At the PET-OMat-S (machine-learned potential) level, Hf<sub>2</sub>NbNiSi<sub>4</sub> [Pm] shows a unit cell volume (8 atoms) of 125.0 Å³.
At the DFT (PBE) level, NaBiO<sub>2</sub> [C2/c] shows a unit cell volume of 258.5 Å³ and a number of atoms in the cell of 16.
At the SCAN level, Mg<sub>2</sub>NiAg [Fm-3m] shows a unit cell volume of 246.2 Å³, a number of atoms in the cell of 16 and a volume per atom of 15.39 Å³.
According to r2SCAN meta-GGA, Zn<sub>2</sub>TaN<sub>3</sub> [Cmc2<sub>1</sub>] has a unit cell volume of 301.9 Å³ and a number of atoms in the cell of 24.
According to r2SCAN meta-GGA, Ir2O3 [P21/c] has a unit cell volume of 885.6 Å³ and a number of formula units Z of 16.
At the CAM-B3LYP+SOC level, Sr<sub>2</sub>Ca<sub>2</sub>Mg<sub>2</sub>P<sub>2</sub>BiSb [Cm] shows a unit cell volume (20 atoms) of 582.0 Å³.
According to r²SCAN+U, MgFe(CO<sub>3</sub>)<sub>2</sub> [R-3] has a unit cell volume (hexagonal axes) of 285.9 Å³, a number of formula units Z of 3 and a volume per atom of 9.530 Å³.
At the SevenNet-l3i5 (machine-learned potential) level, EuSiSb<sub>2</sub> [P3m1] (remark: doubtful: it relaxed to a cell whose proportions differ from the given one's by over 8%) shows a unit cell volume of 138.3 Å³ and a number of formula units Z of 1.
According to r²SCAN+rVV10, Cs<sub>2</sub>C<sub>14</sub>Te<sub>3</sub> [P-1] has a unit cell volume of 779.8 Å³ and a number of formula units Z of 2.
At the r²SCAN+U level, Li<sub>2</sub>MnHfF<sub>8</sub> [I-4] shows a unit cell volume of 259.0 Å³ and a number of atoms in the cell of 24.
At the PET-MAD-S 1.6 (machine-learned potential) level, ZnCdTeSe [Pmm2] shows a unit cell volume of 114.5 Å³ and a number of formula units Z of 1.
At the r2SCAN meta-GGA level, Tl<sub>4</sub>Al<sub>3</sub>Si<sub>3</sub>O<sub>12</sub>Cl [P-43n] shows a unit cell volume (46 atoms) of 825.7 Å³.
According to PET-OMat-S (machine-learned potential), Cr<sub>5</sub>Cu [Cmmm] has a unit cell volume (Z = 2) of 142.5 Å³.
According to DFT (PBE), Er<sub>3</sub>Fe<sub>4</sub>Ge<sub>4</sub> [Immm] has a unit cell volume of 373.6 Å³, a number of atoms in the cell of 22 and a volume per atom of 16.98 Å³.
According to r²SCAN+D3(BJ), zinc-blende GaSb [F-43m] has a unit cell volume (8 atoms) of 227.0 Å³.
At the PET-OMat-S (machine-learned potential) level, MoWO<sub>5</sub> [I4mm] shows a unit cell volume of 261.5 Å³ and a number of formula units Z of 2.
According to r²SCAN+rVV10, Sr<sub>3</sub>TiBi<sub>5</sub> [P6<sub>3</sub>/mcm] has a unit cell volume of 558.5 Å³ and a number of formula units Z of 2.
According to r2SCAN meta-GGA, SrRhAs2 [Imm2] has a unit cell volume of 356.0 Å³ and a number of formula units Z of 4.
According to r²SCAN+rVV10, NbSn2S5Se [P3m1] has a unit cell volume of 200.4 Å³ and a number of atoms in the cell of 9.
According to r2SCAN meta-GGA, Mn<sub>2</sub>GaGe [I4/mmm] has a unit cell volume (8 atoms) of 113.7 Å³.
At the vdW-DF-cx level, AuScZn<sub>2</sub> [Fm-3m] shows a unit cell volume (Z = 4) of 254.3 Å³.
At the r²SCAN+rVV10 level, HgCd<sub>2</sub>SeS<sub>2</sub> [Cmc2<sub>1</sub>] shows a unit cell volume (Z = 4) of 631.2 Å³.
At the HSE06 hybrid DFT level, CsRbSe [P4/nmm] shows a unit cell volume of 260.4 Å³ and a number of atoms in the cell of 6.
According to r2SCAN meta-GGA, Gd<sub>2</sub>MgHg [Fm-3m] has a unit cell volume of 426.9 Å³ and a number of formula units Z of 4.
According to PET-OMAD-S (machine-learned potential), In<sub>2</sub>GaAlSb<sub>4</sub> [Cm] has a unit cell volume of 506.6 Å³ and a number of formula units Z of 2.
At the PET-OMat-S (machine-learned potential) level, KNiFeAs<sub>2</sub> [I-4m2] shows a unit cell volume (10 atoms) of 198.8 Å³.
According to r2SCAN meta-GGA, HfIr2Zn [Fm-3m] has a unit cell volume of 246.5 Å³ and a number of formula units Z of 4.
At the r2SCAN meta-GGA level, TlAuS<sub>2</sub> [C2/m] shows a unit cell volume (Z = 2) of 221.8 Å³.
According to PET-OMat-S (machine-learned potential), ScPtZn [I4mm] has a unit cell volume of 102.1 Å³ and a number of formula units Z of 2.
At the r2SCAN meta-GGA level, Pd<sub>3</sub>Ag [Pm-3m] shows a unit cell volume of 61.80 Å³ and a number of formula units Z of 1.
At the DFT (PBEsol) level, Lu<sub>3</sub>GeS<sub>2</sub> [P-3m1] shows a unit cell volume (Z = 1) of 121.2 Å³.
At the r2SCAN meta-GGA level, FeCoSn4 [I422] (remark: doubtful) shows a unit cell volume (12 atoms) of 227.4 Å³.